Simulation summary

crystal & space group & theory & result \\
\hline
PdGaGe & F-43m & r²SCAN & r2SCAN logarithmically averaged phonon energy ħω_log 9.5 meV; λL (clean limit, r2SCAN) 35 nm; intrinsic coherence length ξ0 from r²SCAN 298 nm; relative spread of the superconducting gap Δk across the Fermi surface in r2SCAN 37 %; λ⟨ω²⟩ (r2SCAN) 128 meV² \\
Tl3Se2 & #166 & r²SCAN & r2SCAN logarithmically averaged phonon energy ħω_log 6.0 meV; λL (clean limit, r2SCAN) 74 nm; intrinsic coherence length ξ0 from r²SCAN 177 nm; relative spread of the superconducting gap Δk across the Fermi surface in r2SCAN 54 %; λ⟨ω²⟩ (r2SCAN) 53 meV² \\
half-Heusler CuCdSb & - & r²SCAN & r2SCAN logarithmically averaged phonon energy ħω_log 10.0 meV; λ⟨ω²⟩ (r2SCAN) 48 meV² \\
RhBe2 & #227 & r²SCAN & r2SCAN logarithmically averaged phonon energy ħω_log 27.3 meV; λL (clean limit, r2SCAN) 40 nm; intrinsic coherence length ξ0 from r²SCAN 1511 nm; λ⟨ω²⟩ (r2SCAN) 550 meV² \\
Y2ZrH8 & #166 & r²SCAN & r2SCAN logarithmically averaged phonon energy ħω_log 23.7 meV; λL (clean limit, r2SCAN) 82 nm; intrinsic coherence length ξ0 from r²SCAN 1399 nm; λ⟨ω²⟩ (r2SCAN) 1004 meV² \\
TiNb4Cu & P4/nmm & r²SCAN & r2SCAN logarithmically averaged phonon energy ħω_log 13.3 meV; λL (clean limit, r2SCAN) 52 nm; intrinsic coherence length ξ0 from r²SCAN 18 nm; relative spread of the superconducting gap Δk across the Fermi surface in r2SCAN 32 %; λ⟨ω²⟩ (r2SCAN) 339 meV²; Bc(0 K) 247 mT \\
Li2PdGe & #216 & r²SCAN & r2SCAN logarithmically averaged phonon energy ħω_log 14.5 meV; λL (clean limit, r2SCAN) 32 nm; intrinsic coherence length ξ0 from r²SCAN 815 nm; relative spread of the superconducting gap Δk across the Fermi surface in r2SCAN 24 %; λ⟨ω²⟩ (r2SCAN) 228 meV² \\
LaAgCd & P-62m & r²SCAN & r2SCAN logarithmically averaged phonon energy ħω_log 8.3 meV; λL (clean limit, r2SCAN) 76 nm; intrinsic coherence length ξ0 from r²SCAN 71 nm; relative spread of the superconducting gap Δk across the Fermi surface in r2SCAN 31 %; λ⟨ω²⟩ (r2SCAN) 73 meV²; Bc(0 K) 47 mT \\
Nb4CoCu & #124 & r²SCAN & r2SCAN logarithmically averaged phonon energy ħω_log 15.5 meV; λL (clean limit, r2SCAN) 86 nm; ξ_clean 17 nm; relative spread of the superconducting gap Δk across the Fermi surface in r2SCAN 32 %; λ⟨ω²⟩ (r2SCAN) 297 meV² \\
NaCl-type terbium monosulfide & - & r²SCAN & r2SCAN logarithmically averaged phonon energy ħω_log 11.9 meV; λL (clean limit, r2SCAN) 36 nm; intrinsic coherence length ξ0 from r²SCAN 234 nm; relative spread of the superconducting gap Δk across the Fermi surface in r2SCAN 60 %; λ⟨ω²⟩ (r2SCAN) 193 meV² \\
Ti2InC MAX phase & - & r²SCAN & r2SCAN logarithmically averaged phonon energy ħω_log 30.9 meV; λ⟨ω²⟩ (r2SCAN) 221 meV² \\
Nb7Se2 & #139 & r²SCAN & r2SCAN logarithmically averaged phonon energy ħω_log 13.0 meV; λL (clean limit, r2SCAN) 62 nm; intrinsic coherence length ξ0 from r²SCAN 72 nm; relative spread of the superconducting gap Δk across the Fermi surface in r2SCAN 87 %; λ⟨ω²⟩ (r2SCAN) 223 meV² \\
TiSiS & #129 & r²SCAN & r2SCAN logarithmically averaged phonon energy ħω_log 32.0 meV; λ⟨ω²⟩ (r2SCAN) 157 meV² \\